First-principles data

r2SCAN gives Heusler InPd2Y a (1/ρ)(dρ/dT) at 300 K of 0.34 % per K, an electrical resistivity at 77 K of 5.1 micro-ohm cm, a lowest 8 nm nanowire resistivity among the three axes at 300 K of 33 micro-ohm cm, a current-weighted carrier mean free path ℓ (300 K) of 5.2 nm, a τ_Drude (300 K) of 6.3 fs and a carrier thermal conductivity at 300 K according to the Wiedemann–Franz law of 33 W/(m K).

phonons at Γ and the response to a field (r2SCAN+rVV10) predicts that MgCdTeS in P3m1 has a static relative permittivity supplied to AMSET of 8.5 and an effective polar optical phonon energy ħω_po of 33 meV.

Experiment gives the interface of Ge with CuGaSe2 a valence band offset of 0.62 eV (in size, amorphous Ge on fractured CuGaSe2, staggered gaps, photoemission). r2SCAN+rVV10 with dielectric-dependent hybrid r2SCAN band edges predicts that Fd-3m Ge(110) on I-42d CuGaSe2(110) has a valence band offset of Ge with respect to CuGaSe2 of 0.83 eV.

HSE06 predicts that Br substituting for N in GaN (gallium mononitride) (remark: further charges may be stable) has a (2+/+) defect level above the top of the valence band of 3.09 eV, a (2+/+) defect level below the bottom of the conduction band of 0.11 eV and a (+/0) defect level below the bottom of the conduction band of 0.03 eV.

BLYP+D4 gives ordered BeZnS0.5Te1.5 in Pmm2 a cell volume per atom of 23 Å3/atom.

HSE06+D3 gives SeBr3 in Cm (fixed TeBr3 cell) a calculated smallest valence-to-conduction band gap at the same k-point of 2.301 eV.

r2SCAN gives Cu2SrF8 in I422 an E_form of -2.3 eV atom⁻¹.

Experiment gives Ti3AlC2 (P63/mmc) a = 3.07, c = 18.58 Å (polycrystal). rVV10 gives Ti3AlC2 in P63/mmc a unit-cell parameter a of 3.091 Å and a lattice constant c of 18.676 Å.